Simulation summary

PBEsol gives L10 manganese aluminum a magnetic moment of 1.14 μB/atom.